According to DFT (r2SCAN), Zr6RuSi2 [No. 189] has an absorption cross section per unit volume of a small sphere in water from 400 to 700 nm of 14 μm²/μm³ and an absorption cross section per unit volume of a small sphere in water from 700 to 1350 nm of 4.9 μm²/μm³.